Computed values

- molybdenum ditelluride (MoTe2) in P21/m, No. 11: r²SCAN+rVV10 volume of the conventional unit cell 312.7 Å³, number of formula units Z 4
- strontium magnesium oxide SrMgO2 in I41/amd, No. 141: PBEsol+D3(BJ) volume of the conventional unit cell 210.7 Å³, number of formula units Z 4